DFT results

At the Boltzmann equation in the hybrid HSE06 level, Rb2BaSnTe4 in P21212, No. 18 (temperature: 300) shows a mean phonon thermal conductivity at room temperature from Boltzmann transport with the HSE06 hybrid functional of 0.35 W m-1 K-1, a lattice thermal conductivity along the least conductive direction at room temperature (BTE, HSE06) of 0.22 W m-1 K-1, a HSE06 Boltzmann-transport lattice thermal conductivity anisotropy (highest/lowest direction) at room temperature of 2.10, an average phonon linewidth-to-frequency ratio at room temperature from the Boltzmann transport equation with HSE06 of 4.55 % and a wave-like tunneling fraction of κL at room temperature from the Boltzmann transport equation with HSE06 of 30.95 %.